Computed values

According to r²SCAN+rVV10, barium magnesium selenide (Ba₂MgSe₃) (Pnma, No. 62) has a nearest neighbours (Mg–Se) of 2.55 Å and a nearest neighbours (Ba–Se) of 3.22 Å. At the r²SCAN+U level, Zn3Co3(AsO4)4 (P21/c) shows a nearest neighbours (As–O) of 1.65 Å, a nearest neighbours (Zn–O) of 1.88 Å and a nearest neighbours (Co–O) of 1.99 Å. At the r2SCAN level, BaMg5Pd2 (Immm) shows a nearest neighbours (Mg–Pd) of 2.60 Å and a nearest neighbours (Ba–Pd) of 3.49 Å. According to r2SCAN, cadmium palladium oxide (CdPd₃O₄) (Pm-3n, No. 223) has a nearest neighbours (Pd–O) of 2.04 Å and a nearest neighbours (Cd–O) of 2.49 Å. According to r²SCAN+rVV10, CaAg8Te6 (R-3) has a nearest neighbours (Ag–Te) of 2.78 Å and a nearest neighbours (Ca–Te) of 3.12 Å. According to r2SCAN, the Y-In-Sn compound Y₂In₅Sn (Pbam, No. 55) has a nearest neighbours (Y–Sn) of 3.20 Å and a nearest neighbours (In–In) of 3.23 Å. According to r2SCAN, the Eu-Hg compound EuHg₅ (Cmmm, No. 65) has a nearest neighbours (Hg–Hg) of 3.19 Å and a nearest neighbours (Eu–Hg) of 3.31 Å. According to r²SCAN+rVV10, EuPRbSe₄ (P2₁/m, No. 11) has a nearest neighbours (P–Se) of 2.20 Å, a nearest neighbours (Eu–Se) of 3.07 Å and a nearest neighbours (Rb–Se) of 3.50 Å.